DFT results

With HSE, we obtain for KCuO (I4/mmm) a theoretical Eg (direct) of 2.918 eV. Calculations on Hf2MoO6 (P-1) (T = 300 K) with r2SCAN+U yield a median phonon mean free path for heat conduction of 74 nm, a median vg of heat-carrying phonons of 3.5 km/s and a median relaxation time of heat-carrying phonons of 19 ps. With r2SCAN+U+rVV10 shifted to the HSE06 gap, we obtain for CsMgMoCl6 (P312) a refractive index perpendicular to the c axis at 589 nm of 1.76 and a refractive index nc at 589 nm of 1.75. Calculations on Ca4PdPt2Ag (R-3m) with r²SCAN yield an average Bader charge of Ca of 1.35 e, an average Bader charge of Pd of -1.20 e, an average Bader charge of Pt of -1.71 e and an average Bader charge of Ag of -0.80 e. Calculations on Rb2GdTmS4 (P-3m1) with r2SCAN+rVV10 yield a hole eff. mass (ab plane) of 0.76 m_0. Calculations on Ti4OsBi2 (I4/mcm) with GGA-PBEsol yield a magnetic moment of 0.00 μB/atom. With mBEEF, we obtain for In2SnGeSe4 (P2/m) (remark: doubtful: it includes the strain energy of another functional's geometry) an E_f of -0.25 eV/atom. Calculations on the (110) surface of tantalum dioxide (TaO2) (I41/a) (6.8 Å thick film) with r²SCAN yield a surface electron affinity (EA) of 3.70 eV. With r²SCAN, we obtain for Na2PdSe2 (Cmc21) a single-crystal elastic constant C44 of 17.7 GPa, a single-crystal elastic constant C55 of 8.0 GPa and a single-crystal elastic constant C66 of 13.0 GPa. With r2SCAN + spin-orbit coupling, we obtain for p-type transport in Cu2ZnSnTe2Se2 (Fmm2) (remark: The undoped crystal's own electrons and holes change the coefficient by 10 μV/K or more up to 10²⁰ per cm³ at 300 K, up to 10²⁰ at 600 K and up to 10²¹ at 900 K, and the second set's often at heavier doping and lower temperature too. Those values hang on the overlap, and on giving electrons and holes the same relaxation time. r2SCAN can close a real gap. HSE06 gives these bands a gap of 0.19 eV) a thermoelectric power (TEP) at 900 K with doping of 1e+18 per cubic centimetre of 8 uV/K, a thermoelectric power (TEP) at 900 K with doping of 1e+19 per cubic centimetre of 13 uV/K, a thermoelectric power (TEP) at 900 K with doping of 1e+20 per cubic centimetre of 53 uV/K and a thermoelectric power (TEP) at 900 K with doping of 1e+21 per cubic centimetre of 116 uV/K. With r2SCAN+rVV10, we obtain for ZrI2Br (Cmcm) a K of 12.8 GPa. Calculations on antiperovskite Y3AlC with r2SCAN+rVV10 yield an E_f of -0.54 eV/atom. Calculations on V2TiMoO8 (Cmm2) with PBEsol+DMFT yield a largest paramagnetic-state d-shell local moment at long times of 1.853 μB and a highest instantaneous on-site magnetic moment of the d electrons of 2.161 μB. With GGA-PBEsol, we obtain for TiNiCo5 (P4/mmm) a wavenumber of the lowest-lying optical phonon at the Brillouin zone centre (negative if imaginary) of 120.8 cm⁻¹. Calculations on AgZn4Ga (C2/c) with r²SCAN yield an electron occupation of the 4d subshell per silver atom of 9.8, a normalized first moment of the occupied Ag 4d projected density of states about EF of -5.58 eV, an electron occupation of the 3d subshell per zinc atom of 10, a normalized first moment of the occupied Zn 3d projected density of states about EF of -7.83 eV, an electron occupation of the 4s subshell per gallium atom of 1.6 and a normalized first moment of the occupied Ga 4s projected density of states about EF of -6.65 eV. Calculations on Ti3FeNi2 (Cmmm) with r2SCAN + spin-orbit coupling yield a magnetocrystalline anisotropy K of 0.065 MJ/m³ and an E_MCA of 0.032 meV per magnetic atom. With r²SCAN, we obtain for Hf4Mn3Ni (P2/m) a mean Hf Bader volume of 16.5 Å3, a mean Mn Bader volume of 17.9 Å3 and a mean Ni Bader volume of 18.7 Å3. Calculations on CuFeAlO4 (P4122) with r2SCAN+U yield an rms vibrational amplitude of copper along a single axis at T = 0 K of 0.047 Å, an rms vibrational amplitude of iron along a single axis at T = 0 K of 0.039 Å, an rms vibrational amplitude of aluminum along a single axis at T = 0 K of 0.043 Å and an rms vibrational amplitude of oxygen along a single axis at T = 0 K of 0.051 Å. Calculations on Nb4InB2As (P-6m2) with r²SCAN yield a ħω_p of 2.12 eV, an RMS Fermi velocity of 3.05 ×10⁵ m/s, a ρ·λ of 40.7 ×10⁻¹⁶ Ω m², a lowest Drude plasma frequency of 2.10 eV, a max. plasma freq. of 2.16 eV and a figure of merit ρλ along the optimal transport axis of 36.3 ×10⁻¹⁶ Ω m². With r²SCAN, we obtain for YPd4Ag (F-43m) a cell parameter a of 7.485 Å, a density of 9.860 g/cm3 and a mean distance to the closest neighbouring atom of 2.793 Å. Calculations on V5SiC2 (I4/mcm) with r²SCAN yield an electron occupation of the 3d subshell per vanadium atom of 4.0, a normalized first moment of the occupied V 3d projected density of states about EF of -2.49 eV, an electron occupation of the 3p subshell per silicon atom of 3.1, a normalized first moment of the occupied Si 3p projected density of states about EF of -3.85 eV, an electron occupation of the 2p subshell per carbon atom of 3.3 and a normalized first moment of the occupied C 2p projected density of states about EF of -4.71 eV. Calculations on Rb2AgF5 (P4/mmm) with r²SCAN yield an electron effective mass mn* (density of states) of 6.7 m_0, a 300 K effective density of conduction-band states NC of 4.3e+20 cm⁻³, a CB1–CB2 separation within the CBM spin channel of 0.83 eV, an effective hole mass for density of states calculations of 27 m_0, a VB effective density of states at 300 K of 3.5e+21 cm⁻³ and an energy separation to the next valence band of the same spin of 0.59 eV. Calculations on Sr2Pt4In3Ga (P-4m2) with r²SCAN yield a modulus of the gallium nuclear quadrupole coupling e²Qq/h of 11.4 MHz and a highest pure quadrupole resonance frequency of gallium of 5.71 MHz. With r2SCAN+U shifted to the HSE06 gap, we obtain for alpha′-NaV2O5 a theoretical offset of the absorption onset above the band gap of 0.00 eV, a photon energy hν at the 10 per micron onset of direct absorption of 1.56 eV and a direct optical absorption coefficient α at λ = 589 nm of 0.00 per μm.